Computed values

formula & space group & method & result \\
\hline
Ge1 Mg2 O6 Si1 & R3 & PET-OMAD-S (machine-learned potential) & unit cell volume (hexagonal axes) 279.4 Å³; number of atoms in the cell 30 \\
Ge1 La3 Pd3 & Imm2 & DFT-r2SCAN & unit cell volume (14 atoms) 347.3 Å³ \\
Os2 Ti1 & P6₃/mmc & PET-MAD-S 1.6 (machine-learned potential) & unit cell volume 187.7 Å³; number of formula units Z 4 \\
As1 Cs2 K1 & P4/nmm & r2SCAN+rVV10 & unit cell volume (Z = 2) 302.6 Å³ \\
Ga1 Y3 Zn2 & P-3m1 & HSEsol & unit cell volume (Z = 1) 133.3 Å³ \\
C1 Ge1 Si8 & R3m & PET-OMat-S (machine-learned potential) & unit cell volume (hexagonal axes) 558.9 Å³; number of formula units Z 3 \\
C3 Ta2 Ti1 & C2/m & DFT-HSE06 & unit cell volume 128.2 Å³; number of formula units Z 2 \\
Mo1 Ti3 & Fm-3m & DFT-PBE & unit cell volume (Z = 4) 265.3 Å³; volume per atom 16.58 Å³ \\
Cd1 S2 Se1 Zn2 & C222 & PET-MAD-S 1.6 (machine-learned potential) & unit cell volume (Z = 2) 242.2 Å³ \\
Cr4 Ni1 & Fmmm & MACE-MPA-0 (machine-learned potential) & unit cell volume (20 atoms) 232.2 Å³; volume per atom 11.61 Å³ \\
Ag1 Ba1 Sn1 & P4/nmm & DFT-r2SCAN & unit cell volume (6 atoms) 190.6 Å³ \\
Hf1 Pt1 Si2 & Pmn2₁ & rVV10 & unit cell volume 127.4 Å³; number of atoms in the cell 8 \\
Be1 Pt1 & P2₁3 & DFT-r2SCAN & unit cell volume (8 atoms) 94.56 Å³ \\
Mg2 S3 Te1 Zn2 & P3m1 & DFT-r2SCAN & unit cell volume 187.2 Å³; number of formula units Z 1 \\
Ag1 Cs1 P1 Se3 & P2₁/c & r2SCAN+rVV10 & unit cell volume (Z = 4) 706.8 Å³ \\
Cr4AlGa & Cmmm & DFT (LDA) & unit cell volume 142.0 Å³; number of formula units Z 2; volume per atom 11.83 Å³ \\